Calculated properties

Calculations on substitutional N on the S site in SrS2 (strontium disulfide) (#140) (at the chemical potential limit most favorable to the defect) with r2SCAN with HSE06 band edges yield a formation energy with Fermi level in mid gap of 3.95 eV. With r2SCAN with HSE06 band edges, we obtain for an O vacancy in SnGe3O8 (#71) (Wyckoff position 4j (0.5, 0, 0.31), chemical potential limit giving the lowest defect formation energy) a formation energy with Fermi level in mid gap of -0.34 eV. With r2SCAN with HSE06 band edges, we obtain for As on Ge's site in rutile GeO2 (P42/mnm) (in the growth that favours it most) (remark: further charges may be stable) a formation energy with Fermi level in mid gap of -0.12 eV. Calculations on C vacancy in Mg2C3 (C2/m) (site 2a at 0 0 0, in the growth that favours it most) with r2SCAN with HSE06 band edges (remark: further charges may be stable) yield a formation energy with Fermi level in mid gap of 1.81 eV. With r2SCAN with HSE06 band edges, we obtain for substitutional Ca on the In site in ZnInGaO4 (indium gallium zinc oxide) (#160) (at the chemical potential limit most favorable to the defect) (remark: further charges may be stable) a formation energy with Fermi level in mid gap of 1.19 eV. Calculations on Zr on Y's site in rock-salt YN (Fm-3m) (in the growth that favours it most) with r2SCAN with HSE06 band edges (remark: further charges may be stable; Its formation energy is below zero at every Fermi level, so either the crystal takes up this defect in bulk, or a competing phase that would limit it isn't listed) yield a formation energy with Fermi level in mid gap of -0.89 eV. Calculations on substitutional Li on the Cd site in CsHoCdTe3 (#63) (at the chemical potential limit most favorable to the defect) with r2SCAN+rVV10 with HSE06 band edges yield a formation energy with Fermi level in mid gap of -0.35 eV. With r2SCAN with HSE06 band edges, we obtain for a Lu vacancy in Lu2Ti4O11 (#15) (at the chemical potential limit most favorable to the defect) (remark: further charges may be stable) a formation energy with Fermi level in mid gap of 3.50 eV. With r2SCAN+rVV10 with HSE06 band edges, we obtain for substitutional As on the Se site in rocksalt barium selenide (#225) (at the chemical potential limit most favorable to the defect) a formation energy with Fermi level in mid gap of 0.95 eV. With r2SCAN+rVV10 with HSE06 band edges, we obtain for Zn vacancy in Zn2TeSe (R3m) (site 3a at 0 0 0.49, in the growth that favours it most) a formation energy with Fermi level in mid gap of 0.82 eV. Calculations on Sb on Bi's site in DyNiBi (F-43m) (in the growth that favours it most) with r2SCAN with HSE06 band edges yield a formation energy with Fermi level in mid gap of 0.01 eV. Calculations on Li on Sr's site in alpha-SrCN2 (Pnma) (in the growth that favours it most) with r2SCAN with HSE06 band edges (remark: further charges may be stable) yield a formation energy with Fermi level in mid gap of 1.89 eV. With r2SCAN+rVV10 with HSE06 band edges, we obtain for substitutional vanadium on the As site in stibioclaudetite (SbAsO3) (at the chemical potential limit most favorable to the defect) a formation energy with Fermi level in mid gap of 2.41 eV. With r2SCAN with HSE06 band edges, we obtain for N on S's site in SrAl2S4 (Fddd) (site 32h at 0.01 0.35 0.5, in the growth that favours it most) a formation energy with Fermi level in mid gap of 1.99 eV. With r2SCAN with HSE06 band edges, we obtain for a Se vacancy in BiRhSe (#198) (at the chemical potential limit most favorable to the defect) (remark: further charges may be stable) a formation energy with Fermi level in mid gap of 1.96 eV. Calculations on substitutional Cr on the Zn site in CuZnGaSe3 (#8) (at the chemical potential limit most favorable to the defect) with r2SCAN with HSE06 band edges yield a formation energy with Fermi level in mid gap of 1.02 eV. Calculations on substitutional Nb on the Hf site in Cu2HfTe3 (#12) (at the chemical potential limit most favorable to the defect) with r2SCAN with HSE06 band edges yield a formation energy with Fermi level in mid gap of 0.86 eV. Calculations on N on Ga's site in zinc-blende GaN (F-43m) (in the growth that favours it most) with r2SCAN with HSE06 band edges yield a formation energy with Fermi level in mid gap of 8.94 eV. Calculations on Al vacancy in Ag2Al2Se3S (C2) (in the growth that favours it most) with r2SCAN with HSE06 band edges yield a formation energy with Fermi level in mid gap of 2.15 eV. Calculations on a Bi vacancy in pucherite (bismuth vanadate) (at the chemical potential limit most favorable to the defect) with r2SCAN with HSE06 band edges (remark: further charges may be stable) yield a formation energy with Fermi level in mid gap of 2.05 eV. Calculations on a H interstitial in Li2PdO2 (#71) (at the chemical potential limit most favorable to the defect) with r2SCAN with HSE06 band edges yield a formation energy with Fermi level in mid gap of 1.97 eV. Calculations on a native Se interstitial in Zn3Te2Se (#9) (at the chemical potential limit most favorable to the defect) with r2SCAN+rVV10 with HSE06 band edges yield a formation energy with Fermi level in mid gap of 2.57 eV. Calculations on Li on Mg's site in LaMg2NbN4 (Pmn21) (in the growth that favours it most) with r2SCAN with HSE06 band edges (remark: further charges may be stable) yield a formation energy with Fermi level in mid gap of 0.94 eV. Calculations on substitutional N on the O site in AgAuO2 (#14) (μi fixed by the host's decomposition phases) with r2SCAN with HSE06 band edges yield a formation energy with Fermi level in mid gap of 3.57 eV. With r2SCAN with HSE06 band edges, we obtain for a Pt-on-Mg antisite defect in La2MgPtO6 (#14) (at the chemical potential limit most favorable to the defect) a formation energy with Fermi level in mid gap of 2.25 eV. Calculations on As on P's site in 2-MnP4 (P-1) (site 2i at 0.3 0.65 0.42, in the growth that favours it most) with r2SCAN with HSE06 band edges yield a formation energy with Fermi level in mid gap of 0.28 eV. With r2SCAN with HSE06 band edges, we obtain for Ge on Cu's site in monoclinic Cu2GeS3 (Cc) (site 4a at 0.0 0.25 0.5, in the growth that favours it most) (remark: further charges may be stable) a formation energy with Fermi level in mid gap of 1.76 eV. Calculations on a Ga-on-S antisite defect in hexagonal gallium(III) sulfide (#169) (lattice site 6a (0.0 0.35 0.87), growth environment most favourable for its incorporation) with r2SCAN with HSE06 band edges (remark: further charges may be stable) yield a formation energy with Fermi level in mid gap of 2.58 eV. With r2SCAN+rVV10 with HSE06 band edges, we obtain for substitutional C on the As site in Ca6Bi2AsP (#14) (at the chemical potential limit most favorable to the defect) a formation energy with Fermi level in mid gap of 2.50 eV. With r2SCAN with HSE06 band edges, we obtain for a native Hf interstitial in Hf3O3N2 (#8) (at the chemical potential limit most favorable to the defect) a formation energy with Fermi level in mid gap of 1.20 eV. With r2SCAN with HSE06 band edges, we obtain for Li on Ca's site in Ca2Sn (Pnma) (site 4c at 0.16 0.25 0.57, in the growth that favours it most) a formation energy with Fermi level in mid gap of 0.05 eV. Calculations on Sb on Sn's site in SrZnSn(PO4)2 (P-1) (in the growth that favours it most) with r2SCAN with HSE06 band edges (remark: further charges may be stable) yield a formation energy with Fermi level in mid gap of 1.35 eV.